compound & space group & method & remark & result \\
\hline
Rb2Pt3O8 & C2/m & r²SCAN+rVV10 & - & cell volume 412.6 Å³; number of atoms in the cell 26; volume per atom 15.87 Å³ \\
Ta-V-Pt compound TaVPt₆ & #65 & HSE06 hybrid DFT & - & cell volume V (Z = 2) 242.2 Å³; volume per atom 15.14 Å³ \\
digold sulfide & #224 & HSE06 hybrid DFT & - & conventional cell volume 149.3 Å³; number of atoms in the cell 6 \\
BiSbTe3 & C2/m & SG4 & - & volume of the conventional unit cell 629.3 Å³; number of formula units Z 4 \\
Mg2TiNi2 & P4/mmm & r2SCAN meta-GGA & - & unit cell volume 154.4 Å³; number of formula units Z 2; volume per atom 15.44 Å³ \\
Zn3Si & Pmm2 & HISS & - & unit cell volume (4 atoms) 61.66 Å³ \\
TiNbCN & R-3m & r²SCAN+SOC & - & unit cell volume (hexagonal axes, 24 atoms) 250.8 Å³ \\
Cs5Pt4Tl & I4mm & r2SCAN meta-GGA & - & volume of the unit cell 1112 Å³; number of atoms in the cell 20 \\
vanadium nickel arsenide VNi₅As & #123 & DFT-LDA & doubtful & unit cell volume 80.22 Å³; number of atoms in the cell 7; volume per atom 11.46 Å³ \\
Fe-Pt compound Fe₁₃Pt₃ & #38 & r2SCAN meta-GGA & - & cell volume V (32 atoms) 404.8 Å³ \\
Zr-Ag-Pd-Sn compound Zr₂Ag₃PdSn₂ & #224 & HISS & - & unit-cell volume 303.7 Å³; number of atoms in the cell 16; volume per atom 18.98 Å³ \\
actinium platinum antimonide AcPtSb & #194 & r²SCAN+rVV10 & - & unit-cell volume 161.9 Å³; number of formula units Z 2 \\
Be₈Se₅S₃ & #119 & GGA-PBEsol & - & volume of the conventional unit cell 507.5 Å³; number of formula units Z 2 \\
orthorhombic terbium cobaltate & - & r²SCAN+U & - & volume of the conventional unit cell (Z = 4) 206.0 Å³; volume per atom 10.30 Å³ \\
ordered GaAs₀.₅Sb₀.₅ & #31 & GGA-PBEsol & - & unit cell volume 204.3 Å³; number of atoms in the cell 8 \\
Zr-Re-Bi compound Zr₆ReBi₂ & #189 & r2SCAN meta-GGA & - & cell volume (Z = 1) 205.3 Å³; volume per atom 22.81 Å³ \\
SrFe₇Sc₁₅InS₃₂ & #8 & r2SCAN meta-GGA & - & unit cell volume (112 atoms) 2383 Å³ \\
cubic Cs₂KMnF₆ & - & vdW-DF2 & - & cell volume V (Z = 4) 780.8 Å³ \\
titanium molybdenum carbide Ti₃Mo₄C₇ & #146 & r2SCAN meta-GGA & - & cell volume V (hexagonal axes, 42 atoms) 428.0 Å³; volume per atom 10.19 Å³ \\
lutetium tin selenide Lu₂SnSe & #166 & PET-OMat-S (machine-learned potential) & - & unit-cell volume (hexagonal axes, 12 atoms) 309.3 Å³ \\
Li₆PBi & #187 & PET-OMAD-S (machine-learned potential) & - & volume of the unit cell 139.3 Å³; number of atoms in the cell 8 \\
strontium lead selenide SrPbSe₂ & #123 & GGA-PBEsol & - & unit cell volume (4 atoms) 116.7 Å³; volume per atom 29.18 Å³ \\
cobalt copper phosphide Co₆CuP₄ & #187 & r2SCAN meta-GGA & - & volume of the conventional unit cell 119.5 Å³; number of atoms in the cell 11 \\
Mg-Au-Ag compound Mg₃Au₂Ag₂ & #166 & r2SCAN meta-GGA & - & volume of the conventional unit cell (hexagonal axes, 21 atoms) 372.0 Å³; volume per atom 17.72 Å³ \\
Th₂AsPTe₂ & #115 & SevenNet-l3i5 (machine-learned potential) & - & unit cell volume (Z = 1) 162.2 Å³; volume per atom 27.03 Å³ \\
ordered Hf₀.₅Zr₀.₅N & #187 & PET-OMAD-S (machine-learned potential) & - & conventional cell volume 46.13 Å³; number of atoms in the cell 4 \\
AgIrZn2 & I-4m2 & DFT-LDA & - & conventional cell volume (8 atoms) 111.1 Å³ \\
molybdenum iron silicide MoFe₃Si₂ & #123 & vdW-DF-C09 & - & volume of the unit cell (Z = 1) 66.50 Å³ \\
Zr-Au-In compound ZrAu₂In & #47 & DFT-LDA & - & cell volume V 75.22 Å³; number of atoms in the cell 4 \\
Sc-Pd-Sn compound ScPdSn & #216 & MS2 & - & unit cell volume 256.3 Å³; number of atoms in the cell 12 \\
Y2MnGa6 & Fm-3m & r2SCAN meta-GGA & - & unit-cell volume 663.5 Å³; number of atoms in the cell 36; volume per atom 18.43 Å³ \\
calcium zinc germanide CaZn₂Ge₂ & #139 & r2SCAN meta-GGA & - & unit cell volume 191.8 Å³; number of atoms in the cell 10 \\